Simulation summary

D023 ZrAl3 (No. 139), (100) slab, 4.0 Å thin film | LDA | vacuum work function 4.09 eV [experiment: ZrAl3 (phase not stated): work function = 3.31 eV (1400 K, approximate)]
Ca2Mg6Y (No. 191), (11-20) slab, 13.6 Å thin film | r2SCAN | vacuum work function 3.67 eV
Hg8Cd7RhO16 (C2/m), (010) surface | r2SCAN | vacuum work function 3.66 eV
Cr3Ga (No. 223), (111) slab, a half layer of Cr termination above Ga | r2SCAN | vacuum work function 4.00 eV
TaSe5 (No. 63), (041) slab | r2SCAN+D4 | vacuum work function 4.52 eV
Mo5SiB2 (No. 140), (110) slab, 2 Mo termination above Mo2Si2 | r2SCAN | vacuum work function 4.46 eV
SmIr3B2 (No. 191), (0001) slab, a half layer of SmB2 termination above 3 Ir | r2SCAN | vacuum work function 3.06 eV
ScNiRu (Imma), (011) surface, ending in half a plane of Ru over Sc | r2SCAN | vacuum work function 3.26 eV
LaGeS3 (No. 14), (001) slab, S termination above GeS | r2SCAN | vacuum work function 5.32 eV
MgZrSb (Pnma), (101) surface | r2SCAN | vacuum work function 3.89 eV
Co5Ni4 (No. 139), (110) slab, CoNi2 termination above 3 Co | r2SCAN | vacuum work function 4.59 eV
LaCoAl (No. 14), (001) slab, 10.1 Å thin film | HSE12 | vacuum work function 2.98 eV
Zr6CuO (No. 2), (1-12) slab, Zr termination above Zr4CuO | r2SCAN | vacuum work function 3.59 eV
Sc2Te (No. 62), (001) slab, a half layer of Sc termination above Te, Sc, Te, Sc, Sc, Sc, ScTe, ScTe, Sc, Sc, Sc, Te, Sc, Te, 2 Sc and Te | r2SCAN | vacuum work function 3.57 eV
Ca3Co4Ga2 (No. 12), (010) slab, 8.2 Å thin film | r2SCAN (remark: doubtful) | vacuum work function 3.39 eV
LuPt2Si (No. 62), (110) slab | r2SCAN | vacuum work function 4.36 eV
AsTeSe4 (No. 12), (11-1) slab, a half layer of Se termination above Se | r2SCAN+rVV10 | vacuum work function 5.24 eV
NiMn2O6 (P-31m), (0001) surface, ending in Ni over 3 O | r2SCAN | vacuum work function 5.32 eV
V5SiB2 T2 phase, (101) slab, a half layer of V termination above Si | r2SCAN | vacuum work function 4.06 eV
Ca4Ni3(CN)2C (C2/m), (010) surface, ending in Ca4Ni3(CN)2C over Ca4Ni3(CN)2C | r2SCAN | vacuum work function 3.19 eV
Sc2IrCoGa4 (No. 38), (010) slab, 10.2 Å thin film | BLYP | vacuum work function 3.69 eV
MnP4 (No. 9), (001) slab, P termination above P and Mn | r2SCAN | vacuum work function 5.35 eV
SrPtZn (No. 62), (010) slab, 8.9 Å thin film | LDA | vacuum work function 3.39 eV
Hf2TiSe2Te4, neutral Ti-on-Te antisite (next to 3 Hf) in a sheet, 27-atom cell | LDA (remark: doubtful) | vacuum work function 4.59 eV
Sc4Ir7Ge6 (Im-3m), (110) surface, ending in Sc2IrGe2 over 2 Ir | r2SCAN | vacuum work function 3.68 eV
Ca2Cu3Si (No. 8), (20-1) slab, CaCu termination above Cu | r2SCAN | vacuum work function 2.67 eV
SrIr2Si2, (100)-cut slab, thickness ≈ 8 Å, indices referred to the ordered cell, Ru substituted for the outermost Ir | HSE06 | vacuum work function 3.58 eV
WC-type NbN, (10-10) slab, Nb termination above N | r2SCAN | vacuum work function 5.30 eV [experiment: NbN (phase not stated): work function = 3.92 eV]
LaCoGe3 (No. 107), (001) slab, 2 Ge termination above Co | r2SCAN | vacuum work function 4.11 eV
Hf2W3Re (No. 166), (12-32) slab | r2SCAN | vacuum work function 3.99 eV
LaAu3Si (No. 107), (101) slab, a half layer of La termination above Au | r2SCAN | vacuum work function 3.20 eV
Cu2InGaTe4 (No. 121), (101) slab, In termination above Te | r2SCAN+rVV10 | vacuum work function 4.81 eV